First-principles data

PET-OMat-S (machine-learned potential) predicts that tetragonal VCu<sub>8</sub> (I4/mmm) has a cell volume V of 218.9 Å³, a number of formula units Z of 2 and a volume per atom of 12.16 Å³. HSE06 predicts that Cd3SSeTe (P63mc) has a unit cell volume (12 atoms) of 357.6 Å³. PBE gives YScSb2 (P4/mmm) a unit-cell volume (Z = 1) of 111.0 Å³. r2SCAN predicts that tetragonal MgSc<sub>3</sub>Ag<sub>2</sub> (P4/mmm) has a unit cell volume of 126.3 Å³, a number of atoms in the cell of 6 and a volume per atom of 21.06 Å³. PBE0 predicts that NaN3 (P3121) has a volume of the conventional unit cell of 166.7 Å³, a number of formula units Z of 3 and a volume per atom of 13.89 Å³. r2SCAN+U gives Ti2GeO6 (P42/mnm) a volume of the conventional unit cell of 181.4 Å³ and a number of atoms in the cell of 18. r2SCAN gives tetragonal Co<sub>2</sub>OsPd<sub>2</sub> (P4/mmm) a unit-cell volume of 131.9 Å³, a number of atoms in the cell of 10 and a volume per atom of 13.19 Å³. r2SCAN predicts that rhombohedral Mg<sub>2</sub>AgB<sub>3</sub> (R-3m) has a conventional cell volume (hexagonal axes, Z = 6) of 421.6 Å³.